DFT results

Q: What does r2SCAN+U give for NaNpCl5 (C2/c)?
A: The field gradient Vzz (Na) is -0.48 ×10²¹ V/m², the field gradient's asymmetry (Na) is 0.58, the quadrupole coupling size (Na) is 1.20 MHz and the highest NQR line (Na) is 0.630 MHz.

Q: What does DFT (r2SCAN) give for Gd2Zn(SO4)2(TeO3)2 (P-1) (remark: without LO-TO splitting)?
A: The top optical phonon is 1164 cm⁻¹.

Q: What does DFT (r2SCAN) give for Ca3(SeO3)2Cl2 (C2)?
A: The electron mass (along [10−1]) is 1.7 m_e, the electron mass (at 26° from the normal to the ab plane) is 3.2 m_e and the electron mass (along b) is 3.4 m_e.

Q: What does r2SCAN+rVV10 give for 2H-WSe2?
A: The percent change of axes for 1 percent of volume (a) is 0.12 and the percent change of axes for 1 percent of volume (c) is 0.76.

Q: What does BEEF-vdW give for Ba5Ta4O15 (P-3m1)?
A: The energy of formation is -3.08 eV per atom.

Task: estimate the hybrid DFT (HSE06) result for Be4Te3Se (Amm2) (+3% biaxial strain in the (010) plane, other dimensions held).
Answer: calculated band gap 2.56 eV

Task: estimate the hybrid DFT (HSE06) result for the (110) surface of La11Y5O24 (C2) (ending in LaO2 over Y2O, from the bulk band edges).
Answer: surface ionization energy 5.30 eV

Task: estimate the DFT (r2SCAN) result for Zr2Ir3Pt3 (Pmmm).
Answer: nearest neighbours (Zr–Ir) 2.78 Å, nearest neighbours (Ir–Pt) 2.79 Å and nearest neighbours (Pt–Pt) 2.81 Å

Q: What does r2SCAN+rVV10 give for Sc2Te2Se (C2/m)?
A: The volume is 27.7 Å³ per atom.

Task: estimate the r2SCAN with HSE06 band edges result for interstitial H in Al8SbAs7 (F-43m) (in the growth that favours it most).
Answer: formation energy with Fermi level in mid gap 1.73 eV

Q: What does DFT (r2SCAN) give for Ba2Zn3In (Fmmm)?
A: The absorption of a small sphere in water (400 to 700 nm) is 30 μm²/μm³ and the absorption of a small sphere in water (700 to 1350 nm) is 8.1 μm²/μm³.

Q: What does r2SCAN+rVV10 give for Rb3AgCu2Br8 (P-3m1)?
A: The net moment is 0.00 μB per atom.

Q: What does DFT (r2SCAN) give for Ba2Pd3AgGa4 (P-4m2)?
A: The field gradient Vzz (Ba) is 0.76 ×10²¹ V/m², the field gradient's asymmetry (Ba) is 0.21, the quadrupole coupling size (Ba) is 4.33 MHz, the highest NQR line (Ba) is 2.18 MHz, the field gradient Vzz (Ag) is 9.71 ×10²¹ V/m² and the field gradient's asymmetry (Ag) is 0.00.

Task: estimate the hybrid DFT (HSE06) result for K3Ca3IO8 (R-3m).
Answer: calculated least direct gap 2.29 eV, calculated band gap with spin-orbit coupling 2.28 eV and calculated least direct gap with spin-orbit coupling 2.28 eV

Q: What does DFT (r2SCAN) give for LaWGe3 (P63/mmc)?
A: The nearest neighbours (Ge–Ge) is 2.55 Å, the nearest neighbours (W–Ge) is 2.60 Å and the nearest neighbours (La–Ge) is 3.17 Å.

Task: estimate the r2SCAN shifted to the HSE06 gap result for Rb3AuH4 (Pmmn).
Answer: refractive index at 589 nm (along a) 2.14, refractive index at 589 nm (along b) 2.00 and refractive index at 589 nm (along c) 2.13

Task: estimate the DFT (r2SCAN) result for rutile ZnF2 (P42/mnm).
Answer: rms displacement along one axis at 0 K (Zn) 0.042 Å and rms displacement along one axis at 0 K (F) 0.063 Å

Task: estimate the DFT (r2SCAN) result for Rb4Cd3F10 (I4/mmm).
Answer: energy above hull 0.0 meV/atom, cohesive energy 3.62 eV/atom and density 4.70 g/cm³

Task: estimate the r2SCAN shifted to the HSE06 gap result for Cs3Cd2F7 (I4/mmm).
Answer: onset of direct absorption at 1 per μm 6.92 eV, calculated onset above band gap 1.13 eV, onset of direct absorption at 10 per μm 7.52 eV, direct absorption at 589 nm 0.00 per μm and efficiency of an ideal solar cell 0.5 μm thick by direct absorption 0.0 %

Task: estimate the DFT (r2SCAN) result for MgPd6Ga8 (R-3).
Answer: volume 16.3 Å³ per atom

Task: estimate the DFT (r2SCAN) result for CaSn2Se3 (Immm) (+2.25% shear strain between [001] and [010]) (remark: doubtful: the cell may not be fully relaxed).
Answer: calculated band gap 0.65 eV

Q: What does r2SCAN shifted to the HSE06 gap give for Bi6ZrO8(PO4)2 (C2)?
A: The refractive index at 589 nm (at 11° from a) is 2.15, the refractive index at 589 nm (along b) is 2.20 and the refractive index at 589 nm (at 54° from c) is 2.23.

Task: estimate the DFT (r2SCAN) result for LiFe6Ge4 (R-3m).
Answer: absorption of a small sphere in water (400 to 700 nm) 13 μm²/μm³ and absorption of a small sphere in water (700 to 1350 nm) 4.4 μm²/μm³

Q: What does r2SCAN with HSE06 band edges give for Be on B's site in Ca3B2N4 (Pnnm) (site 8h at 0.24 0.0 0.26) (remark: further charges may be stable)?
A: The transition level above valence band (0/-1) is 1.00 eV and the transition level below conduction band (0/-1) is 2.57 eV.